DFT results

1. Sc2HfRh3 [#123]: DFT (r2SCAN) states at Fermi level with spin-orbit coupling 0.67 per eV per atom, cohesive energy with spin-orbit coupling 5.99 eV/atom